DFT results

Q: What does r2SCAN give for the a-Y0.6Be0.4O1.3/GaN interface (remark: a learned potential made the glass)?
A: The volumetric mass density of the gate dielectric is 4.478 g cm⁻³ and the high-frequency dielectric constant of the insulator is 3.531.

Q: What does r2SCAN give for the a-Sc2Zr2O7/GaAs interface (remark: a learned potential made the glass; this method failed its lab check)?
A: The volumetric mass density of the gate dielectric is 4.495 g cm⁻³ and the high-frequency dielectric constant of the insulator is 4.318.